When cubic Pb3 S6 W1 (space group Fm$\bar{3}$m, No. 225) is calculated with PET-OMat-S (machine-learned potential), the unit-cell volume (40 atoms) is 1047 Å³.
We ran optB88-vdW on rhombohedral Ag1 In1 Se2 (space group R$\bar{3}$m, No. 166) and found that its conventional cell volume (hexagonal axes, 12 atoms) is 281.0 Å³ and its volume per atom is 23.41 Å³.
When K8Te3Se (space group Pm-3m) is calculated with PBE+D3(BJ), the unit-cell volume is 505.9 Å³ and the number of atoms in the cell is 12.
We ran vdW-DF-cx on LiNb3O8 (space group P21/c) and found that its volume of the unit cell (Z = 4) is 549.0 Å³.
We ran DFT (PBE) on tetragonal H2 Na2 Pd1 (space group I4/mmm, No. 139) and found that its unit cell volume is 146.4 Å³, its number of formula units Z is 2 and its volume per atom is 14.64 Å³.
We ran r2SCAN+rVV10 on hexagonal Hf3 Mn1 Sc3 Se1 Te1 (space group P$\bar{6}$, No. 174) (remark: doubtful) and found that its volume of the conventional unit cell (Z = 1) is 184.0 Å³.
We ran DFT (PBEsol) on FeMo7 (space group Im-3m) and found that its conventional cell volume is 237.4 Å³ and its number of atoms in the cell is 16.
We ran DFT (PBEsol) on rhombohedral Al1 Ba2 Zn1 (space group R3m, No. 160) and found that its cell volume (hexagonal axes) is 459.6 Å³ and its number of atoms in the cell is 12.
When ZnRh2O4 (space group Fd-3m) is calculated with r2SCAN+rVV10, the unit cell volume is 613.2 Å³, the number of formula units Z is 8 and the volume per atom is 10.95 Å³.
When Cu3In2AlSe6 (space group C2) is calculated with HSE06 hybrid DFT, the cell volume (Z = 4) is 1146 Å³.
When orthorhombic Ge2 O8 Si1 W1 (space group Cmm2, No. 35) is calculated with PET-OMAD-S (machine-learned potential), the unit cell volume is 233.3 Å³ and the number of atoms in the cell is 24.
When tetragonal Al1 V3 (space group P4/mmm, No. 123) is calculated with r2SCAN meta-GGA, the unit cell volume (4 atoms) is 54.99 Å³.
When monoclinic Ag2 K3 O4 (space group C2/m, No. 12) is calculated with HSE06 hybrid DFT, the conventional cell volume (Z = 2) is 361.1 Å³.
When monoclinic Cl4 Mg1 Tl2 (space group C2/m, No. 12) is calculated with DFT (PBEsol), the unit cell volume (Z = 2) is 362.1 Å³.
We ran r2SCAN meta-GGA on trigonal As2 Ba1 Zn2 (space group P$\bar{3}$m1, No. 164) and found that its unit-cell volume (5 atoms) is 120.5 Å³.
We ran HSE06 hybrid DFT on hexagonal Ba1 H1 I1 Te1 (space group P6$_3$mc, No. 186) and found that its unit-cell volume (Z = 2) is 310.0 Å³ and its volume per atom is 38.75 Å³.